Within r²SCAN, VFe2Rh (P4/mmm) is found to have a cell volume of 51.28 Å³ and a number of formula units Z of 1.
ordered Sn0.25Ge0.625Si0.125 (Pmm2) was studied in OFR2, where its cell volume equals 200.1 Å³ and its number of atoms in the cell equals 8.
Within GGA-PBEsol, YInOSe2 (P4/nmm) is found to have a cell volume of 207.4 Å³ and a number of formula units Z of 2.
BaAuSe3 (P2_1/m) was studied in r²SCAN+rVV10, where its cell volume equals 305.0 Å³ and its number of atoms in the cell equals 10.
Ga4Sc3AlP8 (Fmm2) was studied in GGA-PBEsol, where its cell volume (Z = 4) equals 1413 Å³.
Rb2SiH6 (Fm-3m) was studied in r²SCAN+D3(BJ), where its cell volume (Z = 4) equals 513.2 Å³.
Ge7Sn9 (P3m1) was studied in r²SCAN, where its cell volume equals 473.9 Å³, its number of formula units Z equals 1 and its volume per atom equals 29.62 Å³.
Within HSE, K2AuAs (Cmcm) is found to have a cell volume of 484.6 Å³ and a number of atoms in the cell of 16.
Sc3Ag2Ga4 (C2/m) was studied in SevenNet-l3i5 (machine-learned potential), where its cell volume equals 335.4 Å³ and its number of atoms in the cell equals 18.
Ni7CuN2 (P4/mmm) was studied in r²SCAN, where its cell volume equals 101.9 Å³, its number of formula units Z equals 1 and its volume per atom equals 10.19 Å³.
GdInBi (P4/nmm) was studied in GGA-PBE, where its cell volume equals 179.8 Å³, its number of formula units Z equals 2 and its volume per atom equals 29.96 Å³.
HfWCN (P3m1) was studied in GGA-PBEsol, where its cell volume equals 44.00 Å³ and its number of formula units Z equals 1.
Within GGA-PBEsol, Ni2AgS4 (Fd-3m) is found to have a cell volume of 917.3 Å³ and a number of formula units Z of 8.
Nb2WMo6 (C2/m) was studied in r²SCAN, where its cell volume (18 atoms) equals 290.2 Å³.
ordered Ga0.5Al0.5 (C2/m) was studied in MACE-MPA-0 (machine-learned potential), where its cell volume (8 atoms) equals 138.1 Å³.
Fr2K2OCl2 (I4/mmm) was studied in rSCAN, where its cell volume (14 atoms) equals 477.8 Å³.
La5Al3Ti3O18 (C2/m) was studied in HSE, where its cell volume equals 1344 Å³, its number of atoms in the cell equals 116 and its volume per atom equals 11.59 Å³.
Ba5IrSb2 (Pnma) was studied in r²SCAN+rVV10, where its cell volume equals 1220 Å³, its number of atoms in the cell equals 32 and its volume per atom equals 38.11 Å³.
CoSb2Te5 (P3) was studied in r²SCAN+rVV10, where its cell volume equals 2352 Å³ and its number of atoms in the cell equals 80.
Within GGA-PBE, Dy2PdHg (Fm-3m) is found to have a cell volume of 377.9 Å³ and a number of atoms in the cell of 16.
Within GGA-PBEsol, CdHgTe2 (Pmc2_1) is found to have a cell volume of 275.6 Å³, a number of formula units Z of 2 and a volume per atom of 34.45 Å³.
Within r²SCAN, Cu4TiTe4 (I-42m) is found to have a cell volume (Z = 2) of 427.9 Å³ and a volume per atom of 23.77 Å³.
Within r²SCAN, LaB6 (lanthanum hexaboride) (Pm-3m) is found to have a cell volume of 71.60 Å³ and a number of formula units Z of 1.
Within MACE-MPA-0 (machine-learned potential), ScTe (scandium monotelluride) (P6_3/mmc) is found to have a cell volume of 203.7 Å³ and a number of atoms in the cell of 8.